First-principles data

| formula | space group | theory | result |
|---|---|---|---|
| orthorhombic SrCaSiO₄ | Pnma | r²SCAN | volume of the unit cell (28 atoms) 418.6 Å³ |
| trigonal CsRbMgCrH₆ | P3m1 | r²SCAN | unit cell volume 168.5 Å³; number of atoms in the cell 10; volume per atom 16.85 Å³ |
| SrCa3S4 | Cmmm | PBEsol | volume of the conventional unit cell 374.4 Å³; number of formula units Z 2; volume per atom 23.40 Å³ |
| elpasolite Rb₂NaAlF₆ | Fm3̄m | r2SCAN0 | volume of the unit cell 556.4 Å³; number of formula units Z 4 |